Simulation summary

Q: What does DFT (r2SCAN) give for LuGe7Te2 (space group P-3m1)?
A: The unit cell volume (20 atoms) is 526.6 Å³.

Q: What does HSE06+D3(BJ) give for CAl4Cl6O (space group R3m)?
A: The unit cell volume (hexagonal axes, 36 atoms) is 926.7 Å³ and the volume per atom is 25.74 Å³.

Task: estimate the PET-OMat-S (machine-learned potential) result for Ni2NCl (space group P-4m2, #115).
Answer: unit cell volume (4 atoms) 53.45 Å³ and volume per atom 13.36 Å³

Q: What does DFT (PBEsol) give for ZnCo2Ge2 (space group P-3m1, #164)?
A: The unit cell volume is 65.56 Å³ and the number of formula units Z is 1.

Task: estimate the DFT (PBE) result for CoFePd2 (space group Pmm2, #25).
Answer: unit cell volume 54.47 Å³ and number of formula units Z 1

Q: What does DFT (PBEsol) give for BaAg8 (space group Imm2)?
A: The unit cell volume (18 atoms) is 392.2 Å³ and the volume per atom is 21.79 Å³.

Task: estimate the PET-OMat-S (machine-learned potential) result for Ru2CeSi2 (space group I4/mmm, #139).
Answer: unit cell volume (Z = 2) 171.4 Å³ and volume per atom 17.14 Å³

Q: What does DFT (r2SCAN) give for Nb5B3C (space group Cmcm)?
A: The unit cell volume (Z = 4) is 445.0 Å³.

Task: estimate the r²SCAN+rVV10 result for ScInB (space group P-3m1).
Answer: unit cell volume 98.94 Å³ and number of formula units Z 2

Task: estimate the DFT (PBE) result for TiO2 (space group Pnma).
Answer: unit cell volume 204.6 Å³ and number of formula units Z 4

Task: estimate the r²SCAN+U result for Mo2Tm2O7 (space group P1, #1).
Answer: unit cell volume (Z = 2) 268.6 Å³

Task: estimate the DFT (r2SCAN) result for Re2Li (space group P6_3/mmc, #194).
Answer: unit cell volume (6 atoms) 90.12 Å³